strontium indium gallium arsenide (Sr₂In₃GaAs₄) (P3m1)
functional: DFT (r2SCAN)
volume of the conventional unit cell (10 atoms): 275.1 Å³
volume per atom: 27.51 Å³